Within r2SCAN+rVV10, BiO3Sb (C2) is found to have a unit-cell volume (20 atoms) of 331.4 Å³. Within PET-OMat-S (machine-learned potential), full-Heusler Co2MnSn is found to have a unit-cell volume (Z = 4) of 214.7 Å³. SrCaIrPtSn4 (Amm2) was studied in PET-OMat-S (machine-learned potential), where its unit cell volume equals 389.0 Å³, its number of formula units Z equals 2 and its volume per atom equals 24.31 Å³. Within PET-MAD-S 1.6 (machine-learned potential), L12 trinickel silicide is found to have a cell volume V (Z = 1) of 41.62 Å³. calcium carbide (CaC2) (P42/mnm) was studied in vdW-DF3-opt1, where its volume of the unit cell equals 100.3 Å³ and its number of formula units Z equals 2. Within MACE-MPA-0 (machine-learned potential), zinc blende cadmium oxide is found to have a unit cell volume (8 atoms) of 136.6 Å³. Ta2NbPtS8 (Pmm2) was studied in rVV10, where its cell volume equals 242.3 Å³ and its number of atoms in the cell equals 12. CoPtSi (F-43m) was studied in HSE, where its cell volume V (Z = 4) equals 161.3 Å³. VWO4 (I-4m2) was studied in vdW-DF-C09, where its volume of the unit cell equals 122.6 Å³, its number of formula units Z equals 2 and its volume per atom equals 10.21 Å³. Within LDA, InNi3Se2Sn (R-3m) is found to have a unit-cell volume (hexagonal axes) of 335.5 Å³, a number of atoms in the cell of 21 and a volume per atom of 15.98 Å³. indium monoxide (InO) (I4/mmm) was studied in PET-OMAD-S (machine-learned potential), where its conventional cell volume equals 145.9 Å³ and its number of formula units Z equals 4. Within GGA-PBE, beta-zinc pyrophosphate is found to have a volume of the unit cell (22 atoms) of 246.9 Å³ and a volume per atom of 11.22 Å³.